[r2SCAN+U] MnTiSb2O8 (130) surface (Cmmm), top layer half a plane of Sb, then 2 O: Sb surface-atom displacement along the outward normal, referenced to the slab center = -0.30 Å
[r2SCAN] Ba4SrCa4 (101) surface (I4/mmm), top layer 2 Ca, then Ba: Ca surface-atom displacement along the outward normal, referenced to the slab center = -0.35 Å
[r2SCAN+rVV10] BaAuP (0001) surface (P63/mmc), top layer half a plane of Ba, then AuP: Ba surface-atom displacement along the outward normal, referenced to the slab center = -0.34 Å
[r2SCAN] Pr2Ni2Sn (011) surface (Immm), top layer PrNi, then Sn: Ni surface-atom displacement along the outward normal, referenced to the slab center = -0.44 Å, Pr surface-atom displacement along the outward normal, referenced to the slab center = 0.05 Å
[r2SCAN+rVV10] Na2Hf(OH)6 (10-14) surface (R-3), top layer H, then OH, NaOH and O: H surface-atom displacement along the outward normal, referenced to the slab center = -0.25 Å
[r2SCAN] WNi4 (I4/m), (101) surface, ending in Ni over Ni and W: Ni surface-atom displacement along the outward normal, referenced to the slab center = -0.12 Å
[r2SCAN+rVV10] SrLaI4 (110) surface (C2/c), top layer SrI, then I: Sr surface-atom displacement along the outward normal, referenced to the slab center = -0.56 Å, I surface-atom displacement along the outward normal, referenced to the slab center = 0.08 Å
[r2SCAN] La3AlCrS7 (100) surface (P21), top layer La, then LaS2: La surface-atom displacement along the outward normal, referenced to the slab center = -0.43 Å
[r2SCAN+U] manganese(II) chromate (112) surface (Cmcm), top layer O, then O: O surface-atom displacement along the outward normal, referenced to the slab center = 0.20 Å
[r2SCAN] Rb4Au7Sn2 (0001) surface (R-3m), top layer Rb, then Sn: Rb surface-atom displacement along the outward normal, referenced to the slab center = -0.03 Å
[r2SCAN] niobium digermanide (11-21) surface (P6222), top layer NbGe2, then NbGe2 and NbGe2: Ge surface-atom displacement along the outward normal, referenced to the slab center = -0.02 Å, Nb surface-atom displacement along the outward normal, referenced to the slab center = -0.26 Å
[r2SCAN] ScCrN2 (10-11) surface (R-3m), top layer half a plane of Cr, then N: Cr surface-atom displacement along the outward normal, referenced to the slab center = -0.35 Å
[r2SCAN] dimagnesium tricarbide (20-1) surface (C2/m), top layer C, then Mg, C and Mg: C surface-atom displacement along the outward normal, referenced to the slab center = -0.02 Å
[r2SCAN] Ca3Ag2Al7 (0001) surface (R-3m), top layer half a plane of Al, then Ca: Al surface-atom displacement along the outward normal, referenced to the slab center = -0.15 Å
[r2SCAN] sudburyite (palladium monoantimonide) (P63/mmc), (10-11) surface plane, top layer half a plane of Pd, then Sb: Pd surface-atom displacement along the outward normal, referenced to the slab center = -1.08 Å
[r2SCAN] EuBN2 (01-12) surface (R-3c), top layer Eu, then N: Eu surface-atom displacement along the outward normal, referenced to the slab center = -0.23 Å